Simulation summary

Within PBEsol+D3(BJ), cubic Na7LiO4 in P-43m, No. 215 is found to have a formation energy from the elements of -1.44 eV per atom. orthorhombic PtSnTe in Pca21, No. 29 was studied in r²SCAN+SOC (remark: The undoped crystal's own electrons and holes change the coefficient by 10 μV/K or more up to 10¹⁹ per cm³ at 300 K, up to 10²⁰ at 600 K and up to 10²⁰ at 900 K, and the second set's often at heavier doping and lower temperature too. Those values hang on the gap, and on giving electrons and holes the same relaxation time. r2SCAN usually makes a gap too narrow. HSE06 gives these bands a gap of 0.17 eV), where its thermopower S (undoped, a direction, 300 K) equals 27 μV/K, its thermopower S (undoped, a direction, 600 K) equals 22 μV/K, its thermopower S (undoped, a direction, 900 K) equals 9 μV/K, its intrinsic b-axis thermopower at 300 K equals 247 μV/K, its intrinsic b-axis thermopower at 600 K equals 194 μV/K and its intrinsic b-axis thermopower at 900 K equals 121 μV/K. Fe-B-Co metallic glass (11 at.% B and 8 at.% Co, balance Fe) was studied in r2SCAN (remark: a learned potential made the glass; this method failed its lab check), where its vibrational thermal conductivity at 300 K equals 0.96 W/(m K). Within r2SCAN, tetragonal PdAg in P4/nmm, No. 129 is found to have a compression modulus of 139 GPa. rhombohedral Ni3Mn2V(PO4)6 in R3, No. 146 was studied in r²SCAN+U, where its formation energy from the elements equals -2.09 eV per atom. Within r2SCAN, hexagonal AuNbS2 in P-6m2, No. 187 is found to have a D(EF) of 0.052 per eV per atom. Holes in the valence band of stannite Cu2BeSnS4 was studied in HSE06+SOC, where its maximum S²σ/τ at 300 K equals 9.3 ×10¹⁰ W/(m K² s), its maximum S²σ/τ at 600 K equals 33 ×10¹⁰ W/(m K² s) and its maximum S²σ/τ at 900 K equals 62 ×10¹⁰ W/(m K² s). Within HSE06, monoclinic Li5RhO4 in P2/m, No. 10 is found to have a calculated band-gap energy of 3.34 eV. Within r²SCAN+rVV10, tetragonal In3SnTe4 in I4/mmm, No. 139 is found to have a D(EF) of 0.39 per eV per atom. Within r2SCAN, FeNi2Pt3 in Cmmm is found to have a site magnetic moment (max.) of 3.46 μB, a magnetization of 0.93 T, an abs(P(EF)) of 49 % and a ferromagnetic stabilization energy relative to the lowest competing magnetic order of 48 meV per magnetic atom. Within r²SCAN+rVV10, tetragonal CaThTe2 in P4/mmm, No. 123 is found to have a shear modulus of 28 GPa and a modulus of elasticity in tension of 74 GPa. monoclinic Ba4Mn3PuO12 in C2/m, No. 12 was studied in r²SCAN+U, where its net magnetic moment μ equals 0.00 Bohr magnetons per atom. Within r²SCAN+U, Fe4O3F5 in Cmcm is found to have an iron phonon band centre of 242 cm-1, an oxygen phonon band centre of 447 cm-1 and a fluorine phonon band centre of 287 cm-1. orthorhombic RbMoSbO6 in Ima2, No. 46 was studied in r2SCAN, where its shear modulus equals 57 GPa and its modulus of elasticity in tension equals 141 GPa. The 237Np Mössbauer spectrum of rhombohedral CsIn2NpBr6 in R3, No. 146 was studied in r2SCAN, where its Np Mössbauer shift δ (w.r.t. NpAl2) equals 29 mm/s. monoclinic Tl3LaSb2Te6 in C2/m, No. 12 was studied in r²SCAN+rVV10, where its minimum Sb–Te interatomic distance equals 3.07 Å, its minimum La–Te interatomic distance equals 3.21 Å and its minimum Tl–Te interatomic distance equals 3.35 Å.